Simulation summary

compound & space group & functional & result \\
\hline
triclinic Zn$_{2}$MnNbO$_{6}$ & P1 & r2SCAN+U & second-order elastic constant C$_{11}$ 321 GPa; second-order elastic constant C$_{12}$ 148 GPa; second-order elastic constant C$_{13}$ 123 GPa; second-order elastic constant C$_{22}$ 257 GPa; second-order elastic constant C$_{23}$ 102 GPa; second-order elastic constant C$_{33}$ 245 GPa \\
monoclinic ScCu$_{3}$Ge$_{2}$ & C2/m & DFT-r2SCAN & interband ε$_{2}$ at 0.5 eV 50; interband ε$_{2}$ at 0.75 eV 37; interband ε$_{2}$ at 1 eV 29; interband ε$_{2}$ at 1.25 eV 29; interband ε$_{2}$ at 1.5 eV 26; interband ε$_{2}$ at 2 eV 20 \\
triclinic Li$_{3}$Pu$_{2}$Cl$_{8}$ & P-1 & DFT-r2SCAN & closest Li–Cl contact distance 2.49 angstrom; closest Pu–Cl contact distance 2.74 angstrom \\
monoclinic Zn(BF$_{4}$)$_{2}$ & C2/c & r2SCAN+rVV10 shifted to the HSE06 gap & direct absorption edge (α = 1 μm⁻¹) 9.38 eV; theoretical energy difference ΔE (absorption onset minus band gap) 0.50 eV; direct absorption edge (α = 10 μm⁻¹) 10.11 eV; direct-transition absorption coefficient α(589 nm) 0.00 per μm; limiting efficiency of a 0.5-micrometre-thick solar cell based on the direct absorption spectrum 0.0 % \\